Calculated properties

We ran r2SCAN+rVV10 on Cs2At2Cl5 [C2/m] and found that its unit cell volume (18 atoms) is 652.3 Å³.
When Li2VAs2 [P-3m1] is calculated with r2SCAN meta-GGA, the volume of the conventional unit cell is 82.65 Å³ and the number of formula units Z is 1.
When CaSi2B2O8 [P-1] is calculated with r2SCAN+rVV10, the unit cell volume is 214.8 Å³, the number of formula units Z is 2 and the volume per atom is 8.260 Å³.
We ran Stillinger-Weber (force field) on Cd6ZnHg3Se2Te8 [C2] and found that its conventional cell volume is 1280 Å³, its number of formula units Z is 2 and its volume per atom is 31.99 Å³.
When Sn2S3Se [P3m1] is calculated with PBE+D3(BJ), the unit cell volume is 140.1 Å³ and the number of atoms in the cell is 6.
We ran r2SCAN meta-GGA on ScTi3N4 [R-3m] and found that its cell volume V (hexagonal axes) is 237.1 Å³, its number of atoms in the cell is 24 and its volume per atom is 9.880 Å³.
When Ni3Sn3Bi [Cm] is calculated with vdW-DF2, the cell volume V (14 atoms) is 309.0 Å³ and the volume per atom is 22.07 Å³.
When Zr3BiN [Cmcm] is calculated with r2SCAN meta-GGA, the volume of the unit cell (Z = 4) is 379.4 Å³.